First-principles data

r²SCAN+rVV10 gives C4H6N2O4S [P-1] a me* (DOS) of 3.8 m₀, an effective density of states for electrons at room temperature of 1.8e+20 cm⁻³, an energy distance from the lowest conduction band to the next of 0.12 eV, a hole effective mass of 32 m₀, a density of states effective mass of holes of 19 m₀ and an effective DOS Nv (T = 300 K) of 2.1e+21 cm⁻³.

r²SCAN with HSE06 band edges predicts that a V_Ni center in BaNiO2 [Cmcm] (remark: further charges may be stable) has a ZPL energy for electron capture by the -1 charge state of 2.21 eV, a reorganization energy for electron capture by the q = -1 defect of 0.43 eV, a mean phonon energy ħω for electron capture at q = -1 of 43 meV, a Huang–Rhys factor S (lower bound, electron capture, q = -1) of 10.0, a classical electron capture barrier for charge state -1 of 1.82 eV and a vertical emission energy for radiative electron capture by the -1 state of 1.78 eV.

DFT-r2SCAN predicts that amorphous Co55B22Zr18Sc5 (remark: a learned potential made the glass) has a density of 7.35 g/cm^3.

r²SCAN+rVV10 predicts that CuAuO(SeO3) [P21/c] has a theoretical minimum direct band gap of 0.64 eV.

DFT-r2SCAN gives CaYHf2N4 [P2/m] a minimum principal-axis plasma energy ħω_p,min of 4.72 eV, a ratio of the second-largest to the largest principal plasma energy of 1, a solar absorptivity of a planar surface of 49 %, a T_vis (daylight, 10 nm thick film) of 94 %, a Q_LSP (−ε′/ε″) at 633 nm of 0.00 and an optical reflectivity at a wavelength of 633 nm of 3 %.

r²SCAN+DMFT at 600 K with a fixed double counting predicts that BaFe2Ge2 [I4/mmm] (double counting: fixed, bands: r2scan, kelvin: 600) has a magnetic-ion contribution to the states at the poorer edge of the DMFT gap (0 if there is no gap or a wide band sets it) of 0.00 %.

r²SCAN+rVV10 predicts that Na8SnSb4 [Fd-3m] has an effective mass of electrons of 0.23 m₀.

r²SCAN with HSE06 band edges gives a Co_In center in indium gallium zinc oxide [R3m] (in the growth limit that most favours this defect) a formation energy at the VBM for charge state +3 of 0.85 eV, a formation energy at the VBM for charge state +1 of -0.03 eV, a formation energy at the VBM for charge state 0 of 1.13 eV and a formation energy at the VBM for charge state -1 of 3.73 eV.

r²SCAN+SOC gives electrons in the conduction band of antiperovskite Sr3GeO [Pnma] (remark: The undoped crystal's own electrons and holes change the coefficient by 10 μV/K or more up to 10¹⁸ per cm³ at 600 K and up to 10¹⁹ at 900 K, and the second set's often at heavier doping and lower temperature too. Those values hang on the gap, and on giving electrons and holes the same relaxation time. r2SCAN usually makes a gap too narrow. HSE06 gives these bands a gap of 0.70 eV) a 300 K Seebeck coefficient when doped to 1e+18 carriers per cubic centimeter of -356 uV/K, a 300 K Seebeck coefficient when doped to 1e+19 carriers per cubic centimeter of -186 uV/K and a 300 K Seebeck coefficient when doped to 1e+20 carriers per cubic centimeter of -77 uV/K.

WC predicts that ZnTl2SiP4 [I-42m] (remark: without LO-TO splitting) has an ω_max(Γ) of 442 cm^-1.

r²SCAN+rVV10 with HSE06 band edges predicts that P63/mmc Hf(0001) on F-43m GaN(111)A (remark: this method failed a lab check: a barrier's change between two metals on one substrate) has a Schottky barrier to the conduction band of 1.10 eV and a Schottky barrier to the valence band of 1.91 eV.

DFT-r2SCAN predicts that Rb2Al2Sb2O7 [P-3m1] has a theoretical minimum direct band gap of 4.09 eV and a theoretical energy gap including spin-orbit interaction of 3.96 eV.